Simulation summary

full-Heusler Rh₂HfIn / r²SCAN / 4d orbital population per Rh atom (occupied states) 8.4 / band center ε_4d − EF of occupied Rh states -3.07 eV / 5d orbital population per Hf atom (occupied states) 2.8 / band center ε_5d − EF of occupied Hf states -3.34 eV / 5s orbital population per In atom (occupied states) 1.1 / band center ε_5s − EF of occupied In states -7.04 eV
Gd5CoSb2 in Pnma / r²SCAN+rVV10 / 5d orbital population per Gd atom (occupied states) 2.2 / band center ε_5d − EF of occupied Gd states -2.10 eV / 4f orbital population per Gd atom (occupied states) 7.0 / band center ε_4f − EF of occupied Gd states -5.69 eV / 3d orbital population per Co atom (occupied states) 7.8 / band center ε_3d − EF of occupied Co states -2.25 eV